Calculated properties

Q: What does r2SCAN give for KGaOS (space group Pmc2₁, no. 26)?
A: The modulus of the gallium nuclear quadrupole coupling e²Qq/h is 21.7 MHz, the highest-frequency Ga NQR line is 10.9 MHz, the electric field gradient (EFG) Vzz at oxygen nuclei is 10.5 ×10²¹ V/m², the (Vxx − Vyy)/Vzz at the O site is 0.42, the modulus of the oxygen nuclear quadrupole coupling e²Qq/h is 6.52 MHz and the highest-frequency O NQR line is 1.89 MHz.

Task: estimate the HSE06 result for lanthanum tin telluride (La₃SnTe₂) (space group C2/c, no. 15).
Answer: calculated band-gap energy (incl. SOC) 0.00 eV

Q: What does LDA give for copper gallium telluride (CuGa₂Te₄) (space group I-42m, no. 121) (orthorhombic Fmm2 starting geometry)?
A: The V/N is 27 Å³/atom.

Q: What does r2SCAN+rVV10 give for spinel Ag₂MoO₄(111)/monoclinic XeF₄(100)?
A: The interface separation energy is 0.64 J/m2, the shortest nearest-neighbor distance across the interface is 1.95 Å and the interface dipole is -1.11 eV.

Q: What does r2SCAN with spin–orbit coupling give for copper(I) phosphide (Cu₃P) (space group P6₃cm, no. 185) (remark: The undoped crystal's own electrons and holes change the coefficient by 10 μV/K or more up to 10²¹ per cm³ at 300 K, up to 10²¹ at 600 K and up to 10²¹ at 900 K, and the second set's often at heavier doping and lower temperature too. Those values hang on the overlap, and on giving electrons and holes the same relaxation time. r2SCAN can close a real gap)?
A: The 300 K thermoelectric power (TEP) without doping is 34 μV K⁻¹, the 600 K thermoelectric power (TEP) without doping is 41 μV K⁻¹ and the 900 K thermoelectric power (TEP) without doping is 33 μV K⁻¹.

Q: What does r2SCAN give for silver scandium selenide (AgScSe₂) (space group P2₁2₁2₁, no. 19)?
A: The cV(298 K) is 0.308 kJ/(kg K).

Q: What does r2SCAN give for YGa intermetallic (space group Cmcm, no. 63)?
A: The μ0M is 0.063 T and the spin polarisation P(EF) is 42 %.

Task: estimate the r2SCAN result for barium magnesium germanide (BaMg₃Ge₂) (space group C2/m, no. 12).
Answer: B0 45 GPa

Q: What does r2SCAN+U and HSE06 give for Mn2VO3(PO4) (space group Cm)?
A: The optical dielectric constant is 3.95, the ε0 − ε∞ is 6.91, the refractive index n is 1.99, the refractive index anisotropy (Δn) is 0.083, the reflectance R (hν < Eg) is 0.109 and the electronic part of the polarisability (αel) is 15.7 Å³ per formula unit.

Task: estimate the HISS result for scandium gallium aluminum nitride (Sc₂GaAl₂N₅) (space group I-4m2, no. 119).
Answer: calculated band gap Eg 4.3 eV

Q: What does r2SCAN+rVV10 give for silver copper selenide (AgCuSe₂) (space group C2/m, no. 12)?
A: The B0 is 48 GPa.

Task: estimate the r2SCAN result for ScIn₂Sn intermetallic (space group P4/mmm, no. 123).
Answer: plasma frequency 6.12 eV, r.m.s. Fermi speed 8.56 ×10⁵ m/s, ρλ 12.4 ×10⁻¹⁶ Ω m², ωp,min 6.06 eV, Drude plasma energy (maximum over directions) 6.24 eV and resistivity–mean free path product along the best axis 12.0 ×10⁻¹⁶ Ω m²